Calculated properties

When CsCO2N6 (space group P21/c) is calculated with HSE06 hybrid DFT, the computed direct gap E_g^dir is 4.50 eV and the bandgap calculated with spin–orbit coupling (SOC) is 4.50 eV.

When monoclinic C5H12ClN (space group P21/c) is calculated with HSE06 hybrid DFT, the computed direct gap E_g^dir is 4.82 eV and the bandgap calculated with spin–orbit coupling (SOC) is 4.81 eV.